Calculated properties

Crystal	Space group	Case	Method	Remark	Result
ordered LiTa0.5Nb0.5O3	R3, no. 146	V_Ta	r2SCAN with HSE06 band edges	-	no. of unpaired electrons for defect charge +3 0.00; no. of unpaired electrons for defect charge +2 1; no. of unpaired electrons for defect charge +1 0.00; no. of unpaired electrons for defect charge 0 1; no. of unpaired electrons for defect charge -5 0.00
kesterite Cu2ZnGeS4	I-4	Zn vacancy	r2SCAN with HSE06 band edges	further charges may be stable	no. of unpaired electrons for defect charge -1 1; no. of unpaired electrons for defect charge -2 0.00